First-principles data

GaBiSe2 (#12) | MACE-MPA-0 (machine-learned potential) | conventional cell volume: 220.1 Å³ | number of atoms in the cell: 8
CuZnTeI (#160) | hybrid DFT (HSE06) | cell volume V (hexagonal axes, Z = 3): 346.2 Å³